Simulation summary

With PBEsol, we obtain for a neutral W vacancy in WMoRh2Co4 [Amm2] (32-atom cell) a density of states within about 0.4 eV of the Fermi level of 1.064 states/eV per atom, a spin polarisation near the Fermi level of -2.58 %, a net spin moment of the cell of 0.935 μB and a largest spin moment on one atom of 0.604 μB.
Calculations on the Sn_Cu defect in Pt₂CuAl [P4/mmm] (1 of 8 replaced) with PBEsol yield a density of states within about 0.4 eV of the Fermi level of 0.236 states/eV per atom.
Calculations on Sr2Ni4Ga3Sn [C222] with PBEsol yield a density of states within about 0.4 eV of the Fermi level of 0.593 states/eV per atom.
Calculations on ordered Mg₀.₂₅Cd₁.₇₅C [P4̄3m] with LDA yield a density of states within about 0.4 eV of the Fermi level of 0.115 states/eV per atom.
Calculations on NbVMo2 [Fm-3m] with MS1 yield a density of states within about 0.4 eV of the Fermi level of 0.707 states/eV per atom.
Calculations on the Cu_Pt defect in VWRhPt [Pmmm] (1 of 8 replaced) with r²SCAN yield a density of states within about 0.4 eV of the Fermi level of 0.625 states/eV per atom.
With PBEsol, we obtain for Ca3FeCu2O6 [C2/m] a density of states within about 0.4 eV of the Fermi level of 0.217 states/eV per atom, a spin polarisation near the Fermi level of -42.73 %, a shear modulus (Hill average) of 64.87 GPa, a Young's modulus (Hill average) of 167.1 GPa, a highest zone-centre vibration of the computed cell of 612.8 cm⁻¹ and a largest spin moment on one atom of 2.520 μB.
Calculations on Y₃NiIn₃Si₂ [P31m] with OFR2 yield a density of states within about 0.4 eV of the Fermi level of 0.482 states/eV per atom.
With HSE06, we obtain for Ti₃Sn [Pm3̄m] a density of states within about 0.4 eV of the Fermi level of 0.862 states/eV per atom.
With BEEF-vdW, we obtain for Mg₄Ga₄PN₃ [I4mm] a density of states within about 0.4 eV of the Fermi level of 0.170 states/eV per atom.
Calculations on Ti₃NbSi₂ [Cmcm] with PBEsol yield a density of states within about 0.4 eV of the Fermi level of 0.599 states/eV per atom.
Calculations on Fe substituting for Ni in ScRhNiZn [F-43m] (1 in 8) with rev-vdW-DF2 yield a density of states within about 0.4 eV of the Fermi level of 0.459 states/eV per atom.
With HSE06, we obtain for Al2PSb [R-3m] a density of states within about 0.4 eV of the Fermi level of 0.302 states/eV per atom.
With r²SCAN, we obtain for the Ir_Co defect in MgLa₄Co [F4̄3m] (1 of 4 replaced) a density of states within about 0.4 eV of the Fermi level of 1.022 states/eV per atom.
Calculations on a neutral Rh vacancy (site 2 of 3) in Rh5NiIn6 [P2/m] (24-atom cell) with TM yield a density of states within about 0.4 eV of the Fermi level of 0.463 states/eV per atom.
With LDA, we obtain for ZrPd₂Zn [P6₃/mmc] a density of states within about 0.4 eV of the Fermi level of 0.555 states/eV per atom.
Calculations on ordered Zn₀.₅Cd₀.₅SbP [Pm] (1:1 superlattice) with LDA yield a density of states within about 0.4 eV of the Fermi level of 0.330 states/eV per atom.
Calculations on TaRu2Pt [C2/m] with PBEsol yield a density of states within about 0.4 eV of the Fermi level of 0.731 states/eV per atom and a highest zone-centre vibration of the computed cell of 238.5 cm⁻¹.
With HSE12, we obtain for the V_Ge⁰ defect (site 3 of 5) in SnGe₅ [P3̄m1] (calculated in a cell of 36 atoms) (remark: doubtful) a density of states within about 0.4 eV of the Fermi level of 0.155 states/eV per atom.
Calculations on the Au_Zn defect (next to 9 Ni and 3 Zn) in Ni₃Zn₄ [P6₃/m] (1 of 16 replaced) with WC yield a density of states within about 0.4 eV of the Fermi level of 0.618 states/eV per atom.
With LDA, we obtain for LiZrMn₂Se₆ [P3̄m1] a density of states within about 0.4 eV of the Fermi level of 0.547 states/eV per atom, a spin polarisation near the Fermi level of 8.35 % and a largest spin moment on one atom of 3.324 μB.
With r²SCAN, we obtain for the Cl_Se defect (site 1 of 3) in La₈Ge₃Se₅ [R3̄m] (1 of 10 replaced) a density of states within about 0.4 eV of the Fermi level of 0.324 states/eV per atom.
With HSE06, we obtain for ordered In₀.₅Al₀.₅P₀.₇₅Sb₀.₂₅ [R3m] a density of states within about 0.4 eV of the Fermi level of 0.034 states/eV per atom.
Calculations on Sc4Te4Se [C2/m] with PBEsol yield a density of states within about 0.4 eV of the Fermi level of 0.432 states/eV per atom.